{"compound": "Li2TaNbO6", "space_group": "R3", "system": "at 600 K", "method": "DFT (r2SCAN)", "cubic anharmonicity of the forces at classical thermal amplitudes as a percentage of the harmonic term": 22, "four-phonon percentage of the total scattering rate of heat-carrying phonons": 12, "100 × κ_C/(κ_P + κ_C)": 26}
{"compound": "Sn2P2Se6", "space_group": "P2_1/c", "system": "I-on-Se substitution, site 4e at 0.1 0.19 0.94", "method": "r²SCAN+rVV10 with HSE06 band edges", "(+/−) thermodynamic transition level above the valence band edge [eV]": 1.08, "(+/−) thermodynamic transition level below the conduction band edge [eV]": 0.63}
{"compound": "V3ICl7", "space_group": "P3m1", "method": "r²SCAN+U+rVV10", "average atomic basin volume of vanadium from Bader analysis [Å3]": 10.2, "average atomic basin volume of iodine from Bader analysis [Å3]": 37.8, "average atomic basin volume of chlorine from Bader analysis [Å3]": 29.1}
{"compound": "Tl3Cd2VF9", "space_group": "P-3m1", "method": "r²SCAN+U", "EFG V_zz (Cd) [×10²¹ V/m²]": -0.29, "asymmetry parameter η of the Cd EFG tensor": 0.00, "EFG V_zz (V) [×10²¹ V/m²]": 0.136, "asymmetry parameter η of the V EFG tensor": 0.00, "modulus of the vanadium nuclear quadrupole coupling e²Qq/h [MHz]": 0.171, "highest ν_NQR(V) [MHz]": 0.037}